According to r²SCAN, InS (space group P-6m2) (remark: signs depend on the cell's orientation) has a SHG coefficient d22 of -26.6 pm/V.

At the PBEsol level, trigonal BaSrZn2In2 (space group P-3m1) shows a lowest ω_opt(Γ) (< 0 if imaginary) of 56.92 cm^-1.

At the r2SCAN+rVV10 level, triclinic C8H8Cl2N4 (space group P-1) shows an average partial charge on carbon by Bader partitioning of 0.63 e, an average partial charge on hydrogen by Bader partitioning of 0.05 e, an average partial charge on nitrogen by Bader partitioning of -1.26 e and an average partial charge on chlorine by Bader partitioning of -0.20 e.

According to r2SCAN+rVV10, triclinic InPSe2S2 (space group P1) has a m*_DOS (electrons) of 1.1 m0, an effective density of states for electrons at T = 300 K of 3e+19 cm^-3, a spacing of the two lowest CBs of 0.56 eV, a hole mass of 0.91 m0, an effective hole mass for density of states calculations of 1.3 m0 and a valence-band effective DOS at 300 K of 3.9e+19 cm^-3.